Formula	Space group	Method	Remark	Result
Sr2HfSnO6	I4/m	r²SCAN	-	volume of the unit cell (20 atoms) 269.2 Å³
Ni3Sn4	C2/m	MACE-MPA-0 (machine-learned potential)	-	volume of the unit cell (Z = 2) 256.3 Å³; volume per atom 18.31 Å³
WTaMoNi5	Cm	PET-OMat-S (machine-learned potential)	-	volume of the unit cell (Z = 2) 205.9 Å³
Li2O8IBr	I-4m2	HSE	-	volume of the unit cell 330.8 Å³; number of atoms in the cell 24; volume per atom 13.79 Å³
Mg3Rh4As	Im-3m	r²SCAN	-	volume of the unit cell (16 atoms) 226.7 Å³
MgW2O6	Pmn21	r2SCAN+U+rVV10	-	volume of the unit cell 205.9 Å³; number of formula units Z 2; volume per atom 11.44 Å³
HfZr2NbO8	I4/mmm	MACE-MPA-0 (machine-learned potential)	-	volume of the unit cell 265.7 Å³; number of formula units Z 2
GeSiTe3	P-1	r2SCAN+rVV10	-	volume of the unit cell (10 atoms) 349.7 Å³
β-Li3PO4	-	MACE-MPA-0 (machine-learned potential)	-	volume of the unit cell (16 atoms) 162.5 Å³; volume per atom 10.16 Å³
LiPb2NiO6	P1	r2SCAN+U	-	volume of the unit cell (10 atoms) 115.8 Å³; volume per atom 11.58 Å³
D019 Mg3Y	P63/mmc	PET-MAD-S 1.6 (machine-learned potential)	-	volume of the unit cell (Z = 2) 201.3 Å³
YAuSn	P63mc	r²SCAN	-	volume of the unit cell 141.3 Å³; number of formula units Z 2; volume per atom 23.54 Å³
BaMgGe	P4/nmm	r2SCAN+rVV10	-	volume of the unit cell 169.9 Å³; number of atoms in the cell 6
HoErHfB6	P6mm	r2SCAN+rVV10	-	volume of the unit cell 99.18 Å³; number of atoms in the cell 9
MnPtSe4	C2/m	r2SCAN+rVV10	not the ground state	volume of the unit cell 254.5 Å³; number of atoms in the cell 12
Mg3Au2Zn	P4/mmm	GGA-PBEsol	-	volume of the unit cell 103.7 Å³; number of atoms in the cell 6; volume per atom 17.28 Å³
MgWRh2	Cmmm	SevenNet-l3i5 (machine-learned potential)	doubtful: it relaxed to a cell whose proportions differ from the given one's by over 8%	volume of the unit cell 124.4 Å³; number of atoms in the cell 8; volume per atom 15.55 Å³
Ta5Ge3	I4/mcm	r²SCAN	-	volume of the unit cell (32 atoms) 528.0 Å³
KNaTe2	Pmma	r2SCAN+rVV10	-	volume of the unit cell 263.6 Å³; number of formula units Z 2
Nb2RuNi	P4/mmm	r²SCAN	-	volume of the unit cell (4 atoms) 59.55 Å³; volume per atom 14.89 Å³
Pb2RuSnO6	I4/m	GGA-PBE	-	volume of the unit cell 268.0 Å³; number of formula units Z 2
Co7Pd6	R-3m	r²SCAN	-	volume of the unit cell (hexagonal axes, Z = 3) 503.5 Å³; volume per atom 12.91 Å³
Mg2Zn5Te7	I-4m2	r²SCAN	-	volume of the unit cell 840.3 Å³; number of atoms in the cell 28
Rb2MnSe2S	P-1	r2SCAN+rVV10	-	volume of the unit cell 375.0 Å³; number of atoms in the cell 12
BaGa2MoS6	P21	r²SCAN	-	volume of the unit cell 2034 Å³; number of formula units Z 8; volume per atom 25.42 Å³
MnFeCo2Ni8	Fmm2	r²SCAN	-	volume of the unit cell 523.8 Å³; number of atoms in the cell 48
Ga4NAs2P	R3m	r²SCAN	-	volume of the unit cell (hexagonal axes, 24 atoms) 460.3 Å³
Ti2IrCo5	Amm2	DFT-LDA	-	volume of the unit cell 181.4 Å³; number of atoms in the cell 16
CsPbO6I	P312	GGA-PBEsol	-	volume of the unit cell 173.4 Å³; number of formula units Z 1; volume per atom 19.27 Å³
full-Heusler Ba2HgSn	-	GGA-PBE	-	volume of the unit cell (16 atoms) 609.8 Å³
CaAu6Bi2	P3m1	r2SCAN+rVV10	-	volume of the unit cell 378.5 Å³; number of atoms in the cell 18
AlSF	P3m1	rVV10	-	volume of the unit cell (3 atoms) 57.72 Å³